Calculated properties

## (011)-oriented MnSeO$_4$·5H$_2$O surface [P$\bar{1}$], O (out of OH) termination above half a layer of H, H (out of OH) and H
r²SCAN+U+rVV10 results
computed electronic band gap of the surface: 2.78 eV

## BaSrNb4O12 [P4/mmm], (001) surface, ending in half a plane of BaO2 over Nb2O4
r2SCAN meta-GGA results
computed electronic band gap of the surface: 1.67 eV

## (116)-oriented In$_2$AgAsS$_2$ surface [I$\bar{4}$m2], In2AgAsS2 termination above In2AgAsS2
r²SCAN+rVV10 results
computed electronic band gap of the surface: 0.24 eV

## (001)-oriented C$_{10}$H$_4$O$_4$Pb surface [P$\bar{1}$], Pb (out of PbO) termination above O (out of HO), H (out of HO), O (out of PbO) and C
r²SCAN+rVV10 results
computed electronic band gap of the surface: 3.08 eV

## rhombohedral AgBiSe2 [R-3m], (0001) surface, ending in half a plane of Ag over Se
r2SCAN meta-GGA results
computed electronic band gap of the surface: 0.49 eV

## CuSO4 [Pnma], (011) surface, ending in half a plane of CuO2 over O
r2SCAN meta-GGA results
computed electronic band gap of the surface: 1.02 eV

## (112)-oriented tetragonal scheelite VBiO$_4$ surface, O termination above O
r2SCAN meta-GGA results
computed electronic band gap of the surface: 2.28 eV

## (101)-oriented BeZnTe$_2$ surface [I$\bar{4}$2d], half a layer of Te termination above Zn
r²SCAN+rVV10 results
computed electronic band gap of the surface: 1.42 eV

## Sr2AlGeP [P21/m], (001) surface, ending in Sr over Ge
r²SCAN+rVV10 results
computed electronic band gap of the surface: 0.41 eV

## (110)-oriented In$_2$TeSe$_4$ surface [I4/m], half a layer of Te termination above Se
r²SCAN+rVV10 results
computed electronic band gap of the surface: 1.62 eV

## (100)-oriented C$_8$H$_8$BF$_2$LiN$_2$O$_4$ surface [P2$_1$/m], F (out of C$_2$F) termination above B, O$_2$F, 2 C, 2 H, 2 O, 2 H, 2 H, 2 C, Li, 2 C (out of C$_2$F) and C$_2$H$_2$
r²SCAN+rVV10 results
computed electronic band gap of the surface: 2.93 eV

## (01$\bar{1}$1)-oriented Zn$_2$CaN$_2$ surface [P$\bar{3}$m1], N termination above CaZn$_2$
r2SCAN meta-GGA results
computed electronic band gap of the surface: 0.64 eV

## (100)-oriented Sr$_2$NiP$_2$O$_8$ surface [P2$_1$/c], half a layer of Sr$_2$O$_2$ termination above PO
r²SCAN+U results
computed electronic band gap of the surface: 3.67 eV

## TlF3 [Pnma], (100) surface, ending in F over 2 F, Tl and F
r2SCAN meta-GGA results
computed electronic band gap of the surface: 1.47 eV

## (110)-oriented BiCs$_3$O$_3$ surface [P2$_1$3], O termination above CsO$_2$
r²SCAN+rVV10 results
computed electronic band gap of the surface: 2.86 eV

## (001)-oriented inverse trirutile Cr$_2$TeO$_6$ surface, CrO$_2$ termination above TeO$_2$
r²SCAN+U results
computed electronic band gap of the surface: 1.83 eV

## (211)-oriented KO$_3$ surface [I4/mcm], O termination above 2 K
r2SCAN meta-GGA results
computed electronic band gap of the surface: 1.40 eV

## (10$\bar{1}$1)-oriented ZnDyPO surface [R$\bar{3}$m], Zn termination above P and O
r2SCAN meta-GGA results
remark: 4f levels left out
computed electronic band gap of the surface: 0.46 eV